Simulation summary

r²SCAN predicts that NiAu4Zn5 in P4/mmm has a volume of 14.8 Å³/atom.
r²SCAN gives GaMgScSe2Te2 in C2 a volume of 31.1 Å³/atom.